At the GGA-PBEsol level, Fe2Co3Pd [P4mm] (remark: another spin order may be lower) shows a total spin moment of 10.82 μB per formula unit.
According to r²SCAN, KMnO2 [I-42d] has a net magnetic moment of 0.00 μB per formula unit.
According to r2SCAN+rVV10, Ba2ZnGe3 [P6/mmm] has a total magnetic moment per formula unit of 0.00 μB.
At the r2SCAN+U level, FeF3 [R3] shows a net moment of 0.00 μB per formula unit.
According to LDA (VWN), CrMn2Pt [Fm-3m] (remark: doubtful; another spin order may be lower) has a total spin moment of 5.02 μB per formula unit.
According to LDA, Fe3Co2 [I4/mmm] has a total magnetic moment of 11.09 μB/formula unit.
At the r²SCAN level, In3Pb [Pm-3m] shows a net moment per formula unit of 0.00 μB.
According to r²SCAN, ThPaC2 [R-3m] has a magnetic moment of 0.00 μB per formula unit.
According to HSE, Na3GeTe3 [P21/c] has a net moment of 0.00 μB per formula unit.
According to TM, MnCo2Pd9 [P4/mmm] (remark: another spin order may be lower) has a total magnetic moment of 10.90 μB per formula unit.
At the r²SCAN level, K3WN3 [C2/m] shows a net moment of 0.00 μB/formula unit.
At the r²SCAN level, K2MnBr6 [I4/m] shows a total magnetic moment of 0.00 μB/formula unit.
At the GGA-PBE level, Ta2Os5SiB2 [P4/mbm] shows a net magnetic moment of 0.00 μB/formula unit.
According to GGA-PBEsol, Sr2Mn2SnO8 [C2/m] (remark: other calculations of this phase find no net moment) has a magnetic moment of 6.00 μB/formula unit.
According to r2SCAN+U+rVV10, Ca2Cu2O5 [Pna21] has a total spin moment per formula unit of 0.00 μB.
According to r²SCAN, MnPt5 [Cmmm] has a net moment per formula unit of 5.18 μB.
According to r²SCAN, NaMn7O12 [Im-3] has a total magnetic moment of 26.0 μB/formula unit.
At the r²SCAN level, YMn2BC [Cm] shows a magnetic moment per formula unit of 1.06 μB.
At the r2SCAN+rVV10 level, Ca4CdSe5 [R3m] shows a net magnetic moment per formula unit of 0.00 μB.
According to HISS, Ni3FePt4 [P4/mmm] (remark: another spin order may be lower) has a net magnetic moment per formula unit of 8.71 μB.
According to r²SCAN, CuB2AsS2 [I-4m2] has a total magnetic moment of 0.00 μB/formula unit.
According to r²SCAN, TiV2AlB4 [P63/mmc] has a total magnetic moment per formula unit of 0.00 μB.
At the r²SCAN level, Sr3Y2Si3 [Pc] (remark: the magnetic order is undecided) shows a total spin moment of 0.35 μB per formula unit.
At the r²SCAN level, Ga2Si2O7 [C2/c] shows a total spin moment of 0.00 μB per formula unit.